Calculated properties

With r²SCAN, we obtain for La$_{5}$Pd$_{2}$In$_{19}$ (space group P4/mmm) a n(La 5d) per atom summed over filled states of 2.5, an occupied La 5d band centre relative to E$_{F}$ of -2.22 eV, a n(La 4f) per atom summed over filled states of 0.1, an occupied La 4f band centre relative to E$_{F}$ of -1.18 eV, a n(Pd 4d) per atom summed over filled states of 9.3 and an occupied Pd 4d band centre relative to E$_{F}$ of -3.57 eV.

Calculations on Ag2CdSnSTe3 (space group Cm) (-1% uniaxial strain along [010]) with GGA-PBEsol yield a lowest optical phonon frequency at Γ (imaginary shown as negative) of 28.22 cm⁻¹.

Calculations on the (112) Ca$_{2}$AuGa$_{7}$ surface (space group P4mm) with r²SCAN (remark: on the Ga side of (112), next to Ga) yield an E$_{a}$(H$_{2}$* dissociation, r2SCAN) of 0.87 eV, a dissociative adsorption barrier of gas-phase H$_{2}$ (r2SCAN) of 0.761 eV and a H$_{2}$ dissociation TS energy (r2SCAN) of 0.76 eV.

With HSE06 + SOC, we obtain for electron transport in ZrPdSi (space group Pnma) a thermopower at 600 K for a doping level of 1e+18 cm⁻³ of -9 uV/K, a thermopower at 600 K for a doping level of 1e+19 cm⁻³ of -11 uV/K, a thermopower at 600 K for a doping level of 1e+20 cm⁻³ of -24 uV/K and a thermopower at 600 K for a doping level of 1e+21 cm⁻³ of -48 uV/K.

Calculations on TlAuI$_{2}$ (space group C2/m) with GGA-PBEsol (remark: without LO-TO splitting) yield a highest phonon wavenumber at q = 0 (without LO–TO splitting) of 200 cm⁻¹.

With r2SCAN+rVV10, we obtain for hexagonal V$_{2}$AlC(0001)/cubic MgPd(111) a work of separation (WoS) of 3.43 J/m², a shortest nearest-neighbor distance across the interface of 2.49 Å and a work function of the film minus that of the substrate of 0.431 eV.

With r²SCAN, we obtain for TaRuSi (space group P$\bar{6}$2m) an imaginary part of the interband dielectric function at 3 eV of 19 and an imaginary part of the interband dielectric function at 5 eV of 9.4.

With r²SCAN, we obtain for CaYCuZn (space group P4mm) a K$_{0}$ of 50 GPa.

Calculations on YMgSi (space group P$\bar{6}$2m) with r²SCAN yield a mean Bader basin volume V$_{Bader}$ of Y of 17.8 Å^3, a mean Bader basin volume V$_{Bader}$ of Mg of 7.2 Å^3 and a mean Bader basin volume V$_{Bader}$ of Si of 39.8 Å^3.

With r²SCAN, we obtain for beta-aluminum trifluoride a band center of the strongest IR absorption of 654 cm⁻¹, an I$_{IR}$ of the strongest band of 241 km/mol, a combined IR intensity of all vibrational modes of 1431 km/mol and a highest longitudinal-optic (LO) polar mode frequency of 797 cm⁻¹.

Calculations on monteponite (cadmium(II) oxide) (+2.4% (001) biaxial strain) with r²SCAN yield a DOS near E$_{F}$ (about ±0.2 eV) of 0.045 states/eV per atom, a total energy per atom referenced to zero strain of 9.045 meV per atom and an average in-plane normal stress (+ tensile, − compressive) of 4.358 GPa.

Calculations on ScRhGe (space group P4/nmm) with r²SCAN yield an average QTAIM charge of Sc of 1.57 e, an average QTAIM charge of Rh of -0.81 e and an average QTAIM charge of Ge of -0.76 e.

With r2SCAN + SOC, we obtain for electron transport in Cs$_{2}$UO$_{2}$Br$_{4}$ (cesium uranyl bromide) (space group P2$_{1}$/c) (remark: The undoped crystal's own electrons and holes change the coefficient by 10 μV/K or more up to 10¹⁸ per cm³ at 900 K, and the second set's often at heavier doping and lower temperature too. Those values hang on the gap, and on giving electrons and holes the same relaxation time. r2SCAN usually makes a gap too narrow; The electrons are so heavy that they may hop rather than move in bands, which the calculation assumes) a thermopower at 300 K for a doping level of 1e+18 cm⁻³ of -755 uV/K, a thermopower at 300 K for a doping level of 1e+19 cm⁻³ of -556 uV/K, a thermopower at 300 K for a doping level of 1e+20 cm⁻³ of -357 uV/K and a thermopower at 300 K for a doping level of 1e+21 cm⁻³ of -149 uV/K.

With r2SCAN shifted to the HSE06 gap, we obtain for finnemanite (Pb$_{5}$As$_{3}$O$_{9}$Cl) a n$_{∞}$ of 2.18, a clamped-ion dielectric permittivity ε(∞) of 4.76, an index of refraction n for 589 nm light of 2.27, a long-wavelength Δn of 0.027, a Δn(589 nm) of 0.021 and a ν$_{d}$ of 19. Experimentally, it has a refractive index of 2.285 (finnemanite, single crystal, at 589 nm, along c) and a size of the birefringence of 0.01 (finnemanite, single crystal, at 589 nm).

With r²SCAN, we obtain for the Ag 3d level in Ag$_{6}$SiO$_{4}$(SO$_{4}$) (space group I4$_{1}$/amd) (reference: silver, in space group 225) a binding energy below the valence band edge of 367.24 eV, a core-level ΔE$_{b}$ of -1.06 eV, an initial-state contribution to the binding energy shift of -1.78 eV and a BE shift due to core-hole screening of 0.72 eV.

Calculations on C$_{22}$H$_{36}$MnN$_{6}$O$_{12}$ (space group P$\bar{1}$) with r2SCAN+rVV10 shifted to the HSE06 gap yield a n$_{∞}$ of 1.63, a clamped-ion dielectric permittivity ε(∞) of 2.67, an index of refraction n for 589 nm light of 1.66, a long-wavelength Δn of 0.247, a Δn(589 nm) of 0.269 and a ν$_{d}$ of 41.

Calculations on Fe on the In site ($\mathrm{Fe_{In}}$) in amorphous O$_{60}$In$_{40}$ with HSE06 (remark: this method failed its lab check; a learned potential made the glass; often metastable) yield a standard deviation of the (0/-1) charge transition level above the VBM across sites of 0.43 eV.

Calculations on an O self-interstitial ($\mathrm{O_{i}}$) in RbNa$_{2}$BO$_{3}$ (space group Pmmn) with DD-RSH-CAM (remark: further charges may be stable) yield an acceptor ionization energy (0/−1) of 4.42 eV, a transition level ε(0/−1) measured down from the CBM of 3.19 eV, a transition level ε(−1/−2) measured from the VBM of 5.40 eV and a transition level ε(−1/−2) measured down from the CBM of 2.21 eV.

With r²SCAN, we obtain for the (001) face of LuOI (lutetium oxyiodide) (space group P4/nmm) a valence band maximum below the vacuum level of 6.41 eV.

Calculations on Y$_{4}$C$_{2}$TeS (space group P$\bar{6}$m2) with r²SCAN yield a n(Y 4d) per atom summed over filled states of 1.8, a n(C 2p) per atom summed over filled states of 3.4, an occupied C 2p band centre relative to E$_{F}$ of -1.57 eV, a n(Te 5s) per atom summed over filled states of 1.6, an occupied Te 5s band centre relative to E$_{F}$ of -11.44 eV and a n(Te 5p) per atom summed over filled states of 4.6.

Calculations on C$_{16}$H$_{12}$N$_{2}$O (space group P2$_{1}$) with r2SCAN+rVV10 yield a C–H nearest-neighbor distance of 1.08 Å, a C–O nearest-neighbor distance of 1.23 Å, a N–N nearest-neighbor distance of 1.35 Å, a C–N nearest-neighbor distance of 1.36 Å and a C–C nearest-neighbor distance of 1.38 Å.

With r2SCAN with HSE06 band edges, we obtain for N on the Bi site ($\mathrm{N_{Bi}}$) in half-Heusler DyNiBi (remark: 4f levels left out) an acceptor ionization energy (0/−1) of 0.06 eV, a transition level ε(0/−1) measured down from the CBM of 0.24 eV, a transition level ε(−1/−2) measured from the VBM of 0.25 eV and a transition level ε(−1/−2) measured down from the CBM of 0.06 eV.

With r2SCAN+rVV10 with HSE06 band edges, we obtain for Fm-3m Cs2TeCl6(100) on P21 HfZrO4(001) [ferroelectric hafnia (100)] a valence-band offset (film minus the substrate) of 0.759 eV and a conduction-band offset (film minus the substrate) of -1.77 eV.

Calculations on Zn$_{4}$MnO$_{5}$ (space group P3m1) with r2SCAN+U yield a K/G of 3.76, a speed of sound (longitudinal) of 5.94 km/s, a S-wave velocity V$_{S}$ of 2.63 km/s, an average elastic wave velocity v$_{m}$ of 2.97 km/s, a θ$_{D}$ of 385 K and a minimal lattice thermal conductivity (k$_{min}$) of 1.2 W/(m·K).

With r²SCAN, we obtain for EuZnSi (space group P6$_{3}$/mmc) a mean imaginary part of the interband dielectric function from 800 to 2500 nm of 14.

With r²SCAN, we obtain for BaCaMg2Ga2 (space group P-3m1) an imaginary part of the interband dielectric function at 3 eV of 11 and an imaginary part of the interband dielectric function at 5 eV of 4.2.

With r²SCAN, we obtain for SrCaAu$_{4}$Zn$_{2}$ (space group R$\bar{3}$m) a mean Bader basin volume V$_{Bader}$ of Sr of 19.7 Å^3, a mean Bader basin volume V$_{Bader}$ of Ca of 14.2 Å^3, a mean Bader basin volume V$_{Bader}$ of Au of 28.3 Å^3 and a mean Bader basin volume V$_{Bader}$ of Zn of 15.9 Å^3.

With SG4, we obtain for Ti$_{3}$SnC (space group Pm$\bar{3}$m) a lowest optical phonon frequency at Γ (imaginary shown as negative) of 171.1 cm⁻¹.

Calculations on ScTa$_{5}$C$_{5}$ (space group C2/m) with r²SCAN yield a second-largest principal plasma energy ħω_p as a fraction of the largest of 0.91, a solar absorption efficiency of a flat surface of 48 %, a visible light transmittance of a film 10 nm thick of 25 %, a plasmonic quality factor −ε$_{1}$/ε$_{2}$ at 633 nm of 0.00, an optical reflectivity at a wavelength of 633 nm of 46 % and a reflectivity difference ΔR between polarisations at λ = 633 nm of 8 points.

Calculations on NaCu$_{3}$Re$_{6}$Te$_{3}$S$_{8}$ (space group R$\bar{3}$c) with r²SCAN yield a D$_{calc}$ of 6.60 g/cm³ and a cohesive energy E$_{c}$ of 4.66 eV atom⁻¹.

With r2SCAN+rVV10, we obtain for amorphous Ta$_{2}$O$_{5}$–SiO$_{2}$ (52.7 mol% Ta$_{2}$O$_{5}$, 47.3 mol% SiO$_{2}$) (remark: a learned potential made the glass) a Cahill-Watson-Pohl minimum thermal conductivity at T = 300 K of 0.78 W/(m·K), a high-temperature amorphous limit of thermal conductivity (Cahill–Pohl) of 0.85 W/(m·K), a longitudinal sound velocity of 4.20 km/s and a shear wave speed of 2.37 km/s.

With r2SCAN+rVV10, we obtain for NbP$_{2}$Se$_{8}$ (space group P$\bar{4}$n2) an energy above the hull (EAH) of 0.0 meV per atom, a cohesive energy E$_{c}$ of 3.55 eV atom⁻¹ and a D$_{calc}$ of 4.23 g/cm³.